- orthorhombic CaNiPdO4 [Imma, orthorhombic]: r2SCAN+U (remark: has imaginary modes) maximum imaginary frequency in the phonon spectrum (given as negative) -56 cm^-1, largest phonon frequency in the Brillouin zone 676 cm^-1, highest longitudinal-optic mode frequency at the Brillouin zone centre 676 cm^-1
- Ca4Al6WO16 [I-43m]: r²SCAN (remark: has imaginary modes) maximum imaginary frequency in the phonon spectrum (given as negative) -71 cm^-1, largest phonon frequency in the Brillouin zone 995 cm^-1
- Ag2P3O9 [P63/mcm]: r²SCAN (remark: has imaginary modes) maximum imaginary frequency in the phonon spectrum (given as negative) -67 cm^-1
- orthorhombic Y3IrO7 [Cmcm, orthorhombic]: r²SCAN (remark: has imaginary modes) maximum imaginary frequency in the phonon spectrum (given as negative) -76 cm^-1, largest phonon frequency in the Brillouin zone 745 cm^-1